{"compound": "CuSbS3", "space_group": "Cc", "method": "r2SCAN+rVV10", "computed E_g [eV]": 0.3}
{"compound": "Ba2Bi3TaO12", "space_group": "P-31m", "method": "HSE06 hybrid DFT", "computed E_g [eV]": 2.9}
{"compound": "MgMn4O8", "space_group": "Pm", "method": "HSE06 hybrid DFT", "computed E_g [eV]": 2.6}
{"compound": "Hg4Te2SSe", "space_group": "Cm", "system": "same cell size and shape as Cd4Te2SSe", "method": "HSE06 hybrid DFT", "computed E_g [eV]": 0.0}
{"compound": "RbCuPaTe3", "space_group": "Cmcm", "method": "HSE06 hybrid DFT", "computed E_g [eV]": 1.8}
{"compound": "gamma-TeO2", "space_group": "P212121", "system": "+4.5% shear strain between [010] and [100]", "method": "DFT (PBEsol)", "computed E_g [eV]": 2.8, "lab value": "unstrained TeO2 (α, P41212): optical gap = 3.75 eV"}
{"compound": "TaW3Mo4Ru4Pt4", "space_group": "Immm", "system": "-4.5% biaxial strain in the (001) plane, other dimensions held", "method": "HSE06 hybrid DFT", "computed E_g [eV]": 0.0}
{"compound": "Zr2MoAu(110) surface", "space_group": "P4/mmm", "system": "t_film = 9.6 Å", "method": "LDA (VWN)", "computed E_g [eV]": 0.0}